Simulation summary

chromium niobate (CrNbO$_{4}$) (C2/m, No. 12) by r²SCAN+U => atomic volume 12.4 Å³/atom
ZnMnF$_{6}$ (R$\bar{3}$, No. 148) by r²SCAN+U => calculated minimum direct band gap 3.18 eV